| Crystal | Symmetry | System | Theory | Remark | Result |
|---|---|---|---|---|---|
| Nb₆VAu | Cmmm | - | r2SCAN | - | N(E_F) with SOC 0.88 per eV per atom |
| CuAl | Cmcm | - | r2SCAN | - | temperature coefficient of resistivity at 300 K 0.37 % per K; electrical resistivity at 77 K 0.80 micro-ohm cm; resistivity of a 8 nm nanowire along the most favorable of the three axes at 300 K 13 micro-ohm cm; current-weighted carrier mean free path ℓ (300 K) 19 nm; Drude scattering time τ at 300 K 14 fs; Wiedemann–Franz electronic thermal conductivity at 300 K 140 W m-1 K-1 |
| Na₃UGe₂Se₆ | C2/m | - | r2SCAN+rVV10 | - | volume per atom 24.3 Å3/atom |
| cadmium(II) oxide | P6₃mc | neutral O vacancy (site 2 of 2), supercell of 32 atoms, under oxygen-rich conditions | MACE-MPA-0 (machine-learned potential) | - | defect formation enthalpy ΔH_f 2.77 eV |
| Ac2MgRhO6 | P21/c | - | r2SCAN | - | actinium electric field gradient (V_zz) -11.4 ×10²¹ V/m²; asymmetry parameter of the electric field gradient at Ac 0.56 |
| Sr2InAl | P4/mmm | - | r2SCAN | - | Bader partial charge averaged over Sr sites 1.26 e; Bader partial charge averaged over In sites -1.24 e; Bader partial charge averaged over Al sites -1.28 e |
| MgGa2Se4 | I-4 | - | r2SCAN and r2SCAN+rVV10 | - | total (electronic + ionic) dielectric constant 8.7 |
| Ni₁₂SiB₅ | Immm | - | r2SCAN | - | CIELAB lightness L* 81; CIE 1976 a* coordinate -1; CIE 1976 b* coordinate 4; chroma C* 4 |
| Ca₃Pd₇Sb₄ | C2/m | - | r2SCAN | - | volume per atom 20.5 Å3/atom |
| Sc₂Pt₃Zn₂ | C2/m | - | r2SCAN | - | worst-axis resistivity scaling figure of merit ρ_0 × λ 20.5 ×10⁻¹⁶ Ω m² |
| HfTi₂Ni₃PdAs₄ | Pm | - | r2SCAN | - | stiffness coefficient c44 67.3 GPa; stiffness coefficient c55 54.8 GPa; stiffness coefficient c66 78.2 GPa; stiffness coefficient c15 2.7 GPa; stiffness coefficient c25 -0.3 GPa; stiffness coefficient c35 5.3 GPa |
| Hf₄CN₃ | P3̄m1 | - | r2SCAN+SOC | - | electronic DOS in a window of about ±0.2 eV centered on the Fermi energy 0.226 states/eV per atom |
| MnCo₂InN | P4/mmm | - | vdW-DF2 | - | electronic DOS in a window of about ±0.2 eV centered on the Fermi energy 1.027 states/eV per atom; spin polarisation of the electronic states near the Fermi level -14.65 %; largest single-site spin moment (m_max) 2.130 μ_B |
| Sc₃Co₂NiSn₃ | P6̄2m | - | r2SCAN | - | largest spin magnetic moment in an atom-centered sphere 1.17 μ_B; avg. spin splitting (VBM − 1 eV to VBM) 0.007 eV; average spin splitting in the lowest 1 eV of unoccupied states 0.008 eV; maximum current spin polarization 0.0 %; energy difference E_non-AM − E_AM between the most stable non-altermagnetic and altermagnetic orders 1.1 meV per magnetic atom |
| CdAlSbSe | R3m | substitutional Ir on the Cd site | the study of a defect in HSE06 (with r2SCAN's lattice and size correction) | - | HSE06 donor charge transition level below the conduction band minimum 1.22 eV; HSE06 acceptor ionisation energy of the defect, measured from the top of the valence band 1.24 eV; min(E_T − E_V, E_C − E_T) for the deepest defect level in HSE06 0.06 eV |
| Zr₂FeNiSb₂ | R3m | - | r2SCAN | - | pressure coefficient dω/dp of the highest optical phonon 2.8 cm-1/GPa; Gruneisen parameter of the highest phonon mode 1.45; minimum phonon Gruneisen parameter with a low-frequency cutoff of 50 cm-1 1.2; B 139 GPa |
| PdB | P-3m1 | - | PET-OMAD-S (machine-learned potential) | - | softest optical mode frequency at q = 0 (negative if unstable) 109.5 cm^-1 |
| SrCaY4S8 | R3m | at 300 K | r2SCAN+rVV10 | - | phonon thermal conductivity (κ_ph) 4.1 W m-1 K-1; lattice thermal conductivity without isotope scattering 4.1 W m-1 K-1; lattice thermal conductivity κ_L for 100 nm grains 2.4 W m-1 K-1; lattice heat diffusivity 2.9 mm²/s; C_V/V 1.40 MJ/(m³ K); heat-capacity-weighted phonon–phonon linewidth in per cent of frequency 1.3 |
| Cs3(B12H12)Br | R-3m | - | r2SCAN | - | electron Fröhlich coupling constant 3.33; electron-polaron binding energy E_b 52 meV; electron polaron effective mass 0.85 m0; average ħω_LO 15 meV |
| amorphous InGaZnO4 | - | interstitial Ag | HSE06 | this method missed its lab check; a learned potential made the glass | spread (1σ) across sites of the vertical defect level above E_v for charge +2 to +1 0.43 eV |
| HfPd₂Cu | P4/mmm | - | r2SCAN | - | E_form -0.58 eV per atom |
| spinel CdCr2O4 | Fd-3m | at 300 K | r2SCAN+U | - | median mean free path of heat carriers 79 nm; median group velocity v_g of the heat carriers 3.0 km s⁻¹; median heat-carrier lifetime 24 ps |
| Cd₂ZrO₄ | Pbam | - | LDA | - | electron band mass 0.25 m0 |
| TaNbWAl₉ | Fmm2 | neutral W-on-Al antisite defect (next to 8 Al, 2 Nb and 2 Ta), 36 atoms per supercell, pure elements as reference | PBEsol | - | defect formation enthalpy ΔH_f 1.74 eV |